First-principles data

compound & space group & system & theory & remark & result \\
\hline
Cs3RhF6 & C2/m & +2% uniaxial strain along [010] & r²SCAN & - & energy relative to the unstrained cell 0.411 meV/atom; uniaxial stress, positive in tension 0.425 GPa \\
Ag₂ZnSiTe₄ & I4̄2m & - & r2SCAN+rVV10 & - & lattice thermal conductivity in its best direction at 300 K by the Boltzmann equation in r2SCAN 1.37 W/(m K) \\
Pt₅Au & Cmmm & - & r²SCAN & - & density of states within about 0.2 eV of the Fermi level 1.277 states/eV per atom \\
FeCoPI & - & sheet, biaxially strained in plane by +2% & optB88-vdW & - & calculated band gap 0.00 eV \\
monolayer PtS2 on Pd(100) & - & - & r2SCAN+rVV10 & - & unrelaxed work of separation 1.90 J/m²; spacing 2.03 Å; work function of the contact 5.17 eV; change of vacuum level on adding the sheet 0.228 eV \\
(C₆H₈N₄)Cl₂ & C2/m & - & r2SCAN+rVV10 & - & elastic constant (C44) 8.2 GPa; elastic constant (C55) 15.5 GPa; elastic constant (C66) 12.6 GPa; elastic constant (C15) -11.6 GPa; elastic constant (C25) -7.9 GPa; elastic constant (C35) -7.2 GPa \\
MgCoIrAl & F-43m & - & r²SCAN & - & log moment slope with log volume 2.00; hydrostatic bulk modulus 149 GPa \\
Hf₄Co & Cmcm & - & r²SCAN & - & net moment 0.00 μB per atom \\
LaInO & P4/nmm & (001) surface, La-terminated, with 2 O beneath & r²SCAN & - & work function 3.38 eV \\
MoNO₂F₅ & P1 & - & r2SCAN+rVV10 & - & bulk modulus 15 GPa \\
BaAlNbO5 & C2/c & La on Ba's site & r2SCAN with HSE06 band edges & further charges may be stable & transition level above valence band (+1/0) 3.86 eV \\
ordered Mg₀.₇₅Cd₀.₂₅O & P3m1 & - & PBEsol & - & lowest optical phonon at the zone centre (negative if imaginary) 57.47 cm⁻¹ \\